- InYF₆ (space group Pmn2₁), (100) face: band alignment (HSE06, as a correction to r2SCAN+rVV10) barrier height min(Φe, Φh) from GaAs at the HSE06 level -0.07 eV, ΔEc relative to GaAs (HSE06, most stable surface) -0.07 eV, VBO for holes coming from GaAs (HSE06, most stable face) 5.76 eV